First-principles data

According to r2SCAN meta-GGA, Ag4Ca3Sr2 (P2_1/c) has a principal EFG component V_zz at the Sr site of 1.54 ×10²¹ V/m², an asymmetry parameter of the electric field gradient at Sr of 0.99, a magnitude of the Sr quadrupole coupling constant of 11.4 MHz and a maximum strontium nuclear quadrupole resonance (NQR) frequency of 1.74 MHz.
According to r2SCAN meta-GGA, In12Se3S (R-3m) has a volume per atom of 26.4 Å³/atom.
According to DD-r2SCANH, NaNb3O8 (sodium triniobate) (C2/c) has a calculated bandgap energy of 5.01 eV.
At the r2SCAN meta-GGA level, Ta8W (I4/mmm) shows a Fermi-level DOS projected onto Ta 5d orbitals (per eV per Ta atom) of 0.94 and a Fermi-level DOS projected onto W 5d orbitals (per eV per W atom) of 0.74.